First-principles data

Compound & Symmetry & Method & Unit-cell volume (Z = 4) [Å³] \\
\hline
zinc-blende AlP & F-43m & DFT-PBEsol & 163.8 \\